Calculated properties

tetragonal MgGa₂Se₄ (magnesium gallium selenide) in P4̄2m, #111; HSE06; cell volume V (Z = 1): 178.2 Å³